Computed values

Q: What does PBEsol give for Lu3InC (space group Pm-3m)?
A: The volume of the unit cell (Z = 1) is 104.7 Å³ and the volume per atom is 20.94 Å³.